Computed values

| formula | symmetry | method | remark | result |
|---|---|---|---|---|
| ZrTiS2Se2 | P2/m, No. 10 | rev-vdW-DF2 | - | unit cell volume (6 atoms) 132.0 Å³ |
| Ba2NF | P-3m1, No. 164 | DFT-PBE | - | unit cell volume (4 atoms) 91.16 Å³; volume per atom 22.79 Å³ |
| hexagonal diamond Si | P63/mmc | DFT (LDA) | - | unit cell volume 78.65 Å³; number of atoms in the cell 4; volume per atom 19.66 Å³ |
| SrO2 | I4/mmm, No. 139 | rev-vdW-DF2 | - | unit cell volume (6 atoms) 83.82 Å³ |
| ZrNi2Zn3 | P6/mmm, No. 191 | HSE03 | - | unit cell volume 85.52 Å³; number of atoms in the cell 6 |
| BaBe2Sb2 | I4/mmm, No. 139 | SCAN | - | unit cell volume 243.6 Å³; number of formula units Z 2 |
| Ba2SrSnSe4 | R-3m, No. 166 | r2SCAN+rVV10 | - | unit cell volume (hexagonal axes) 777.6 Å³; number of atoms in the cell 24; volume per atom 32.40 Å³ |
| Ti5PS4 | P-6m2, No. 187 | DFT-PBEsol | - | unit cell volume 144.8 Å³; number of formula units Z 1; volume per atom 14.48 Å³ |
| Ba2Be3B2O8 | R32, No. 155 | DFT-r2SCAN | - | unit cell volume (hexagonal axes, 45 atoms) 482.4 Å³ |
| Ga5N4P | R3m | DFT-r2SCAN | - | unit cell volume (hexagonal axes, Z = 3) 389.0 Å³ |
| Sr2GeO4 | P21/m | r2SCAN+rVV10 | - | unit cell volume (Z = 2) 215.9 Å³ |
| Al4As3P | P-43m, No. 215 | GFN1-xTB (tight binding) | - | unit cell volume 172.4 Å³; number of formula units Z 1; volume per atom 21.55 Å³ |
| Na2PbSiSe4 | I-42m, No. 121 | DFT-r2SCAN | - | unit cell volume (Z = 2) 492.2 Å³ |
| perovskite YScO3 | - | DFT-r2SCAN | - | unit cell volume 245.0 Å³; number of atoms in the cell 20 |
| Ta3W2 | I4/mmm, No. 139 | BLYP | - | unit cell volume 179.0 Å³; number of formula units Z 2 |
| Sr4GaBi | C2/c | DFT-r2SCAN | - | unit cell volume (24 atoms) 967.4 Å³ |
| ZrSc2Pt3Zn3 | Amm2, No. 38 | DFT-r2SCAN | - | unit cell volume (Z = 2) 311.1 Å³ |
| Fr2GeCl4 | I4/mmm | HISS | - | unit cell volume 492.7 Å³; number of formula units Z 2; volume per atom 35.19 Å³ |
| SrCaZrTiO6 | P4/n, No. 85 | DFT-PBE | - | unit cell volume (20 atoms) 256.5 Å³ |
| LiBF4 | Cmcm, No. 63 | PBE0 | - | unit cell volume (24 atoms) 269.5 Å³ |
| Mg2BiSbO6 | R-3, No. 148 | DFT-PBEsol | - | unit cell volume (hexagonal axes, 30 atoms) 396.3 Å³; volume per atom 13.21 Å³ |
| CuHg3O4 | C2/c, No. 15 | r2SCAN+U | - | unit cell volume 460.5 Å³; number of atoms in the cell 32 |
| RaPb2P2 | P-3m1, No. 164 | PET-MAD-S 1.6 (machine-learned potential) | - | unit cell volume 162.7 Å³; number of atoms in the cell 5; volume per atom 32.53 Å³ |
| rock salt CrN | Fm-3m, No. 225 | DFT-PBE | not the ground state; doubtful | unit cell volume 71.57 Å³; number of formula units Z 4; volume per atom 8.946 Å³ |
| BPTeSe3 | R3m | r2SCAN+rVV10 | - | unit cell volume (hexagonal axes) 390.4 Å³; number of atoms in the cell 18; volume per atom 21.69 Å³ |
| Zr2TiMo5N3 | P4/mmm, No. 123 | DFT-r2SCAN | - | unit cell volume (11 atoms) 146.7 Å³ |
| Li2AuGa | F-43m, No. 216 | DFT-PBE | - | unit cell volume 242.6 Å³; number of formula units Z 4 |
| Cr2Rh2C | R-3m, No. 166 | MACE-MPA-0 (machine-learned potential) | - | unit cell volume (hexagonal axes) 174.3 Å³; number of atoms in the cell 15 |
| Mo2RhAl9 | P312 | DFT-HSE06 | - | unit cell volume 178.5 Å³; number of atoms in the cell 12 |
| K5LiAs2 | R-3m | DFT-r2SCAN | - | unit cell volume (hexagonal axes) 775.0 Å³; number of formula units Z 3 |
| SiC3 | P-4m2 | DFT-PBEsol | - | unit cell volume (Z = 1) 31.67 Å³ |
| alpha-V2O5 | Pmmn | PET-OMAD-S (machine-learned potential) | - | unit cell volume 179.8 Å³; number of atoms in the cell 14 |